At the r2SCAN with HSE06 band edges level, a lithium interstitial defect (Li_i) in P4ON6 [Pnnm, orthorhombic] (Δμ from equilibrium with the host's decomposition products) (remark: further charges may be stable) shows a formation energy with Fermi level at valence band top (charge +1) of -1.49 eV.
According to r2SCAN+rVV10 with HSE06 band edges, As on S's site in SbPS4 [P-1] (site 2i at 0.2 0.87 0.75, in the growth that favours it most) has a formation energy with Fermi level at valence band top (charge +1) of 0.04 eV, a formation energy with Fermi level at valence band top (charge 0) of 1.06 eV and a formation energy with Fermi level at valence band top (charge -1) of 2.10 eV.